Simulation summary

Task: estimate the r2SCAN meta-GGA result for Pt5HgAs (P4/mmm).
Answer: ΔEf -0.14 eV atom⁻¹

Q: What does HSE06 hybrid DFT give for Cu2HgSnTe4 (I-42m)?
A: The ΔEf is -0.28 eV atom⁻¹.

Task: estimate the PET-MAD-S 1.6 (machine-learned potential) result for TiNb2CN2 (I4/mmm, tetragonal).
Answer: ΔEf -1.24 eV atom⁻¹

Q: What does r2SCAN meta-GGA give for Li3WO3N (Pmn21, orthorhombic)?
A: The ΔEf is -1.99 eV atom⁻¹.